Calculated properties

| Formula | Symmetry | Theory | Result |
|---|---|---|---|
| NaPtZn | P4/nmm | DFT (r2SCAN) | density ρ 8.03 g/cm3; energy of cohesion 3.05 eV/atom; total DOS at the Fermi energy 0.26 per eV per atom |
| hexagonal Ga2 Na1 | P6/mmm | DFT (r2SCAN) | density ρ 4.44 g/cm3; decomposition energy (negative if stable) 67 meV atom⁻¹; energy of cohesion 2.41 eV/atom; total DOS at the Fermi energy 0.28 per eV per atom |
| orthorhombic Li1 Ni1 O4 Os1 | Imma | r2SCAN+U | density ρ 6.97 g/cm3; total DOS at the Fermi energy 0.116 per eV per atom |
| tetragonal Pd1 Pt2 Si1 | I4/mcm | DFT (r2SCAN) | density ρ 14.86 g/cm3; decomposition energy (negative if stable) 80 meV atom⁻¹; energy of cohesion 5.55 eV/atom; total DOS at the Fermi energy 0.19 per eV per atom |